Calculated properties

β-F2Sn(101) surface, Sn-terminated, with F beneath / r2SCAN / vertical relaxation of surface tin (negative towards the centre of the slab) -0.20 Å
Cu2HgSnTe2S2 (space group C2), (001) surface, ending in half a plane of Hg over Te / r²SCAN+rVV10 / vertical relaxation of surface mercury (negative towards the centre of the slab) -1.12 Å
NiPt2Ag intermetallic (space group R-3m, No. 166), (10-14) face, NiPt2Ag-terminated, with NiPt2Ag beneath / r2SCAN / vertical relaxation of surface platinum (negative towards the centre of the slab) -0.08 Å / vertical relaxation of surface nickel (negative towards the centre of the slab) -0.08 Å / vertical relaxation of surface silver (negative towards the centre of the slab) 0.24 Å
C6H4Cl2CuN2S(001) surface (space group P2_1/m, No. 11), terminated by 2 H, with a half-occupied layer of C and C2H2 beneath / r²SCAN+rVV10 / vertical relaxation of surface hydrogen (negative towards the centre of the slab) 0.04 Å
NdMnPO (space group P4/nmm), (102) surface, ending in MnO over P / r2SCAN / vertical relaxation of surface manganese (negative towards the centre of the slab) -0.14 Å / vertical relaxation of surface oxygen (negative towards the centre of the slab) -0.01 Å
TaNbO4 (space group C2/m), (110) surface, ending in O over O and Ta / r2SCAN / vertical relaxation of surface oxygen (negative towards the centre of the slab) 0.02 Å
β-Li2O3Ti(001) surface, terminated by a half-occupied layer of Li, with 3 O beneath / r2SCAN / vertical relaxation of surface lithium (negative towards the centre of the slab) -0.43 Å
AgBrH3N(100) surface (space group P2_1/m, No. 11), Br-terminated, with 2 H beneath / r²SCAN+rVV10 / vertical relaxation of surface bromine (negative towards the centre of the slab) -0.05 Å
calcium aluminum phosphide Ca3Al2P4 (space group C2/c, No. 15), (110) face, Ca-terminated, with P beneath / r2SCAN / vertical relaxation of surface calcium (negative towards the centre of the slab) -0.17 Å
lanthanum bismuth oxide LaBiO4 (space group C2/c, No. 15), (010) face, terminated by 2 O, with La beneath / r2SCAN / vertical relaxation of surface oxygen (negative towards the centre of the slab) -0.08 Å
lanthanum gallium oxide La3GaO6 (space group Cmc2_1, No. 36), (110) face, O-terminated, with La, O and Ga beneath / r2SCAN / vertical relaxation of surface oxygen (negative towards the centre of the slab) -0.33 Å
silver copper titanium telluride AgCuTiTe3 (space group C2/m, No. 12), (40-1) face, AgTe-terminated, with Te beneath / r²SCAN+rVV10 / vertical relaxation of surface silver (negative towards the centre of the slab) -0.19 Å / vertical relaxation of surface tellurium (negative towards the centre of the slab) 0.04 Å